formula	space group	method	result
Si	-	AM05	volume of the unit cell 161.3 Å³; number of atoms in the cell 8; volume per atom 20.16 Å³
tetragonal B1 Ce1 N1 Ru1	P4/nmm, no. 129	r2SCAN	conventional cell volume (Z = 2) 107.0 Å³
In2AlSb3	P3m1	PBEsol	unit-cell volume (Z = 1) 196.5 Å³; volume per atom 32.76 Å³
hexagonal Nb-Ni-Sn compound NbNiSn	P63/mmc, no. 194	r2SCAN	volume of the conventional unit cell 97.80 Å³; number of formula units Z 2
trigonal Ge2 Pb1 Te3	P-3m1, no. 164	r2SCAN	volume of the conventional unit cell (Z = 1) 175.7 Å³
CsPbBrCl2 perovskite	P4/mmm, no. 123	r2SCAN	cell volume V 191.6 Å³; number of atoms in the cell 5
orthorhombic Ca-Mg-Cu compound CaMg5Cu2	Immm, no. 71	PBEsol	unit cell volume (Z = 2) 339.9 Å³
monoclinic niobium tungsten telluride (NbWTe4)	Cm, no. 8	rev-vdW-DF2	volume of the conventional unit cell 309.9 Å³; number of atoms in the cell 12